When Ir-193 Mossbauer data on La2Ir4Ga3Al intermetallic in No. 115 is calculated with r2SCAN, the mean IS (vs. metallic Ir) is 0.63 mm/s.

When the 193Ir Mössbauer spectrum of Y2Ir4AlSi3 in P-4m2 is calculated with r2SCAN, the mean IS (vs. metallic Ir) is 0.78 mm/s.

We ran r2SCAN on Ir-193 Mossbauer data on RuIr6Zn intermetallic in No. 123 and found that its mean IS (vs. metallic Ir) is 0.20 mm/s.

When the 193Ir Mössbauer spectrum of YIr2Ge2 in P4/nmm is calculated with r2SCAN, the mean IS (vs. metallic Ir) is 0.16 mm/s.